At the r2SCAN+rVV10 shifted to the HSE06 gap level, Rb2SeS2 (Cmc21) shows a refractive index at long wavelengths of 2.09, an electronic permittivity of 4.36, a refractive index at 589 nm of 2.31, a birefringence at long wavelengths of 0.438, a birefringence at 589 nm of 0.614 and an onset of direct absorption at 1 per μm of 2.14 eV. At the r2SCAN shifted to the HSE06 gap level, Br1 Cl2 Na3 (P$\bar{3}$m1) shows a refractive index at long wavelengths of 1.62, an electronic permittivity of 2.63, a refractive index at 589 nm of 1.64, a birefringence at long wavelengths of 0.001, a birefringence at 589 nm of 0.001 and a Abbe number of 43. At the r2SCAN+rVV10 shifted to the HSE06 gap level, In1 Se2 (C2/m) shows a refractive index at long wavelengths of 3.06, an electronic permittivity of 9.37, a refractive index at 589 nm of 3.65, a birefringence at long wavelengths of 0.463, a birefringence at 589 nm of 0.407 and an onset of direct absorption at 1 per μm of 1.68 eV. According to r2SCAN+rVV10 shifted to the HSE06 gap, Cs2 Pb1 Se4 Sn2 (C2/m) has a refractive index at long wavelengths of 2.92, an electronic permittivity of 8.53, a refractive index at 589 nm of 3.46, a birefringence at long wavelengths of 0.599, a birefringence at 589 nm of 1.849 and an onset of direct absorption at 1 per μm of 1.33 eV.